Calculated properties

Within PBEsol, galena (PbS) in Fm-3m is found to have a unit-cell volume of 204.9 Å³, a number of atoms in the cell of 8 and a volume per atom of 25.62 Å³.
Within r2SCAN, Ti2P in Pnma is found to have a unit cell volume (Z = 4) of 176.9 Å³ and a volume per atom of 14.74 Å³.